Computed values

Formula  Space group  System  Theory  Remark  Seebeck coefficient S at T = 900 K and doping concentration 1e+18 cm⁻³ [uV/K]  Seebeck coefficient S at T = 900 K and doping concentration 1e+19 cm⁻³ [uV/K]  Seebeck coefficient S at T = 900 K and doping concentration 1e+20 cm⁻³ [uV/K]  Seebeck coefficient S at T = 900 K and doping concentration 1e+21 cm⁻³ [uV/K]
Cs2PtCl4  P4/mmm  holes  r²SCAN + SOC  The holes are so heavy that they may hop rather than move in bands, which the calculation assumes  803  605  406  210